Simulation summary

formula & space group & theory & remark & net magnetic moment [μB per formula unit] \\
\hline
AlCo$_2$FeC & P4/mmm, #123 & mBEEF & other calculations of this phase find no net moment & 3.81 \\
MnAg$_2$CO$_2$F$_6$ & C2/m, #12 & DFT-r2SCAN & the magnetic order is undecided & 3.0 \\
AlN (aluminium nitride) & Pbca, #61 & DFT-r2SCAN & - & 0.00 \\
Th$_2$CN & P4/mmm, #123 & DFT-r2SCAN & - & 0.00 \\
NiFe$_3$BaP$_{12}$ & R$\bar{3}$, #148 & DFT-r2SCAN & - & 0.00 \\
BeHgSe$_2$ & I$\bar{4}$2d, #122 & DFT-r2SCAN & - & 0.00 \\
SrIrRhO6 & P312 & DFT (LDA) & other calculations of this phase find no net moment & 1.57 \\
TaBi$_3$Ba$_3$O$_{12}$ & R$\bar{3}$m, #166 & DFT-r2SCAN & - & 0.00 \\